Simulation summary

UPt3 [I4/mmm, #139] | DFT (r2SCAN) | unit cell volume (Z = 2): 143.4 Å³
Ba4GeAs4 [P-43n] | r²SCAN+rVV10 | unit cell volume (72 atoms): 2406 Å³
Zn3STe2 [F222] | DFT-PBE | cell volume V (Z = 4): 628.3 Å³ | volume per atom: 26.18 Å³
InLiO [P4/mmm, #123] | DFT (LDA) | unit-cell volume (Z = 1): 38.01 Å³ | volume per atom: 12.67 Å³
K2LuReH6 [Fm-3m, #225] | r²SCAN+rVV10 | volume of the conventional unit cell: 486.8 Å³ | number of atoms in the cell: 40 | volume per atom: 12.17 Å³
Hg2PbGeP4 [I-4, #82] | DFT (r2SCAN) | unit cell volume (16 atoms): 394.5 Å³
Mn3Sc2In6Al13O36 [Cm, #8] | DFT (r2SCAN) | cell volume V: 1234 Å³ | number of atoms in the cell: 120
CsScS2O8 [P-3m1, #164] | DFT (r2SCAN) | conventional cell volume: 205.6 Å³ | number of formula units Z: 1 | volume per atom: 17.13 Å³
SmNi4Sn2 [I4/mcm] | DFT-PBEsol | unit cell volume: 452.4 Å³ | number of formula units Z: 4 | volume per atom: 16.16 Å³
PbSiGe2 [Amm2, #38] | PET-OMat-S (machine-learned potential) | unit cell volume: 435.9 Å³ | number of formula units Z: 4
InGa3P4 [P3m1] | DFT (r2SCAN) | volume of the conventional unit cell: 172.6 Å³ | number of formula units Z: 1
Mn3Co3S8 [R-3m, #166] | DFT-PBE | cell volume (hexagonal axes, 42 atoms): 651.4 Å³